1. Cd2Fe3O8 (C2): r²SCAN+U 4d orbital population per Cd atom (occupied states) 9.9, barycentre of the filled part of the Cd 4d band referenced to the valence band edge Ev -6.79 eV, 3d orbital population per Fe atom (occupied states) 5.6, barycentre of the filled part of the Fe 3d band referenced to the valence band edge Ev -5.80 eV, 2p orbital population per O atom (occupied states) 5.0, barycentre of the filled part of the O 2p band referenced to the valence band edge Ev -3.01 eV
2. La2Co2SnSi (P4mm): r2SCAN 5d orbital population per La atom (occupied states) 2.3, occupied La 5d band center relative to the Fermi level -2.03 eV, 4f orbital population per La atom (occupied states) 0.2, occupied La 4f band center relative to the Fermi level -1.60 eV, 3d orbital population per Co atom (occupied states) 7.8, occupied Co 3d band center relative to the Fermi level -2.07 eV
3. Zr2CoPdCu2In2 (P-4m2): r2SCAN 4d orbital population per Zr atom (occupied states) 3.2, occupied Zr 4d band center relative to the Fermi level -2.39 eV, 3d orbital population per Co atom (occupied states) 7.7, occupied Co 3d band center relative to the Fermi level -2.40 eV, 4d orbital population per Pd atom (occupied states) 9.3, occupied Pd 4d band center relative to the Fermi level -3.56 eV
4. triclinic C₁₃H₁₅N₃O₂ (P-1): r²SCAN+rVV10 2p orbital population per N atom (occupied states) 3.5, barycentre of the filled part of the N 2p band referenced to the valence band edge Ev -5.13 eV
5. cubic Cs₆CdBr₈ (Fm-3m): r²SCAN+rVV10 5p orbital population per Cs atom (occupied states) 6.0, barycentre of the filled part of the Cs 5p band referenced to the valence band edge Ev -6.46 eV, 4d orbital population per Cd atom (occupied states) 10, barycentre of the filled part of the Cd 4d band referenced to the valence band edge Ev -6.48 eV, 4p orbital population per Br atom (occupied states) 5.8, barycentre of the filled part of the Br 4p band referenced to the valence band edge Ev -0.53 eV
6. C18H6Br2Cl6N (P-1): r²SCAN+rVV10 2p orbital population per C atom (occupied states) 2.6, barycentre of the filled part of the C 2p band referenced to the valence band edge Ev -5.66 eV, 1s orbital population per H atom (occupied states) 0.7, barycentre of the filled part of the H 1s band referenced to the valence band edge Ev -6.52 eV, 2p orbital population per N atom (occupied states) 3.5, barycentre of the filled part of the N 2p band referenced to the valence band edge Ev -4.08 eV
7. Pu2Br2F3 (C2/m): r²SCAN+U 2p orbital population per F atom (occupied states) 5.5, barycentre of the filled part of the F 2p band referenced to the valence band edge Ev -6.60 eV
8. orthorhombic Ca₃Pt (Pnma): r2SCAN 5d orbital population per Pt atom (occupied states) 9.5, occupied Pt 5d band center relative to the Fermi level -3.06 eV
9. rhombohedral Rb₃Sc₃SnSe₈ (R-3m): r²SCAN+rVV10 4p orbital population per Se atom (occupied states) 4.8, barycentre of the filled part of the Se 4p band referenced to the valence band edge Ev -1.89 eV
10. rhombohedral Y₂AgZn₁₆ (R3m): r2SCAN 4d orbital population per Y atom (occupied states) 3.0, occupied Y 4d band center relative to the Fermi level -2.09 eV, 4d orbital population per Ag atom (occupied states) 9.8, occupied Ag 4d band center relative to the Fermi level -5.36 eV, 3d orbital population per Zn atom (occupied states) 10, occupied Zn 3d band center relative to the Fermi level -7.75 eV
11. tetragonal Na₄OBr₂ (I4/mmm): r2SCAN 2p orbital population per O atom (occupied states) 5.5, barycentre of the filled part of the O 2p band referenced to the valence band edge Ev -0.25 eV, 4p orbital population per Br atom (occupied states) 5.7, barycentre of the filled part of the Br 4p band referenced to the valence band edge Ev -3.04 eV
12. Hf4SnC2Sb (P-6m2): r2SCAN 5d orbital population per Hf atom (occupied states) 3.0, 5s orbital population per Sn atom (occupied states) 1.4, occupied Sn 5s band center relative to the Fermi level -7.82 eV, 5p orbital population per Sn atom (occupied states) 2.8, occupied Sn 5p band center relative to the Fermi level -3.26 eV, 2p orbital population per C atom (occupied states) 3.3
13. rhombohedral Li₄Pa₃PuSe₈ (R-3m): r2SCAN 6d orbital population per Pa atom (occupied states) 2.6, 5f orbital population per Pa atom (occupied states) 1.8, barycentre of the filled part of the Pa 5f band referenced to the valence band edge Ev -1.12 eV, 6d orbital population per Pu atom (occupied states) 2.0, 5f orbital population per Pu atom (occupied states) 5.5, barycentre of the filled part of the Pu 5f band referenced to the valence band edge Ev -0.89 eV
14. orthorhombic La₂Zn₃In (Fmmm): r2SCAN 5s orbital population per In atom (occupied states) 1.3, occupied In 5s band center relative to the Fermi level -5.50 eV, 5p orbital population per In atom (occupied states) 2.8, occupied In 5p band center relative to the Fermi level -1.56 eV
15. rhombohedral Ra₂AcSbO₆ (R-3): r2SCAN 6d orbital population per Ac atom (occupied states) 1.4, barycentre of the filled part of the Ac 6d band referenced to the valence band edge Ev -2.43 eV, 5f orbital population per Ac atom (occupied states) 0.6, barycentre of the filled part of the Ac 5f band referenced to the valence band edge Ev -1.74 eV, 5s orbital population per Sb atom (occupied states) 0.7, barycentre of the filled part of the Sb 5s band referenced to the valence band edge Ev -6.68 eV
16. monoclinic Ag₅In₂ (C2/c): r2SCAN 4d orbital population per Ag atom (occupied states) 9.8, occupied Ag 4d band center relative to the Fermi level -4.99 eV, 5s orbital population per In atom (occupied states) 1.3, occupied In 5s band center relative to the Fermi level -5.69 eV, 5p orbital population per In atom (occupied states) 2.4, occupied In 5p band center relative to the Fermi level -3.60 eV
17. Y6Ir5Ga7 (P63/mcm): r2SCAN 4d orbital population per Y atom (occupied states) 2.1, occupied Y 4d band center relative to the Fermi level -2.47 eV, 5d orbital population per Ir atom (occupied states) 8.0, occupied Ir 5d band center relative to the Fermi level -2.73 eV, 4s orbital population per Ga atom (occupied states) 1.0, occupied Ga 4s band center relative to the Fermi level -6.99 eV
18. orthorhombic CrFe₁₄Ga (Cmmm): r2SCAN 4p orbital population per Ga atom (occupied states) 2.9, occupied Ga 4p band center relative to the Fermi level -3.99 eV
19. tetragonal CaLa₂Ga₃ (P4/mmm): r2SCAN 4p orbital population per Ga atom (occupied states) 2.2, occupied Ga 4p band center relative to the Fermi level -1.44 eV
20. LaIrPO (P4/nmm): r2SCAN 3p orbital population per P atom (occupied states) 3.4, occupied P 3p band center relative to the Fermi level -5.28 eV, 2p orbital population per O atom (occupied states) 4.6, occupied O 2p band center relative to the Fermi level -4.33 eV
21. CoPt3 (Pmm2): r2SCAN 3d orbital population per Co atom (occupied states) 7.6, occupied Co 3d band center relative to the Fermi level -2.89 eV, 5d orbital population per Pt atom (occupied states) 9.0, occupied Pt 5d band center relative to the Fermi level -3.59 eV
22. Hf2TiRh9 (P4/mmm): r2SCAN 5d orbital population per Hf atom (occupied states) 2.9, occupied Hf 5d band center relative to the Fermi level -2.94 eV, 3d orbital population per Ti atom (occupied states) 2.7, occupied Ti 3d band center relative to the Fermi level -2.33 eV, 4d orbital population per Rh atom (occupied states) 8.2, occupied Rh 4d band center relative to the Fermi level -2.70 eV
23. RhSF (P21/c): r2SCAN 4d orbital population per Rh atom (occupied states) 7.7, barycentre of the filled part of the Rh 4d band referenced to the valence band edge Ev -2.63 eV, 3p orbital population per S atom (occupied states) 4.1, barycentre of the filled part of the S 3p band referenced to the valence band edge Ev -4.07 eV, 2p orbital population per F atom (occupied states) 5.6, barycentre of the filled part of the F 2p band referenced to the valence band edge Ev -5.27 eV
24. tetragonal La₄S₇ (I-42m): r2SCAN 5d orbital population per La atom (occupied states) 1.7, 4f orbital population per La atom (occupied states) 0.2, occupied La 4f band center relative to the Fermi level -2.20 eV, 3p orbital population per S atom (occupied states) 4.6, occupied S 3p band center relative to the Fermi level -2.71 eV
25. rhombohedral Sb₂TeS₂ (R3m): r²SCAN+rVV10 5s orbital population per Sb atom (occupied states) 1.9, barycentre of the filled part of the Sb 5s band referenced to the valence band edge Ev -8.48 eV, 5p orbital population per Sb atom (occupied states) 2.5, 5s orbital population per Te atom (occupied states) 1.9, barycentre of the filled part of the Te 5s band referenced to the valence band edge Ev -11.04 eV, 5p orbital population per Te atom (occupied states) 4.1
26. rhombohedral NiTi₃V₂(PO₄)₆ (R3): r²SCAN+U 3d orbital population per Ni atom (occupied states) 8.2, barycentre of the filled part of the Ni 3d band referenced to the valence band edge Ev -3.47 eV, 3d orbital population per Ti atom (occupied states) 1.9, barycentre of the filled part of the Ti 3d band referenced to the valence band edge Ev -6.16 eV, 3d orbital population per V atom (occupied states) 3.4, barycentre of the filled part of the V 3d band referenced to the valence band edge Ev -0.84 eV
27. tetragonal TaRh₈ (I4/mmm): r2SCAN 5d orbital population per Ta atom (occupied states) 3.7, occupied Ta 5d band center relative to the Fermi level -3.25 eV, 4d orbital population per Rh atom (occupied states) 8.2, occupied Rh 4d band center relative to the Fermi level -2.91 eV
28. tetragonal MgCo₂Ga₂ (P4/m): r2SCAN 3d orbital population per Co atom (occupied states) 8.0, barycentre of the filled part of the Co 3d band referenced to the valence band edge Ev -1.75 eV, 4s orbital population per Ga atom (occupied states) 1.2, barycentre of the filled part of the Ga 4s band referenced to the valence band edge Ev -7.18 eV, 4p orbital population per Ga atom (occupied states) 2.7, barycentre of the filled part of the Ga 4p band referenced to the valence band edge Ev -3.78 eV
29. tetragonal Ba₂IrPdGe (P4/nmm): r2SCAN 4s orbital population per Ge atom (occupied states) 1.6, occupied Ge 4s band center relative to the Fermi level -9.09 eV, 4p orbital population per Ge atom (occupied states) 3.2, occupied Ge 4p band center relative to the Fermi level -3.47 eV
30. Ba2Ca2Sb2S (I4/mmm): r²SCAN+rVV10 5p orbital population per Ba atom (occupied states) 6.0, barycentre of the filled part of the Ba 5p band referenced to the valence band edge Ev -13.60 eV, 5s orbital population per Sb atom (occupied states) 1.8, barycentre of the filled part of the Sb 5s band referenced to the valence band edge Ev -7.88 eV, 5p orbital population per Sb atom (occupied states) 4.9, barycentre of the filled part of the Sb 5p band referenced to the valence band edge Ev -1.02 eV
31. monoclinic Ti₂CoGe₂ (C2/m): r2SCAN 4p orbital population per Ge atom (occupied states) 3.1, occupied Ge 4p band center relative to the Fermi level -3.67 eV
32. rhombohedral CsTc(PO₄)₂ (R-3): r2SCAN 5p orbital population per Cs atom (occupied states) 6.0, occupied Cs 5p band center relative to the Fermi level -6.21 eV, 4d orbital population per Tc atom (occupied states) 4.5, occupied Tc 4d band center relative to the Fermi level -4.36 eV, 3p orbital population per P atom (occupied states) 1.1, occupied P 3p band center relative to the Fermi level -5.89 eV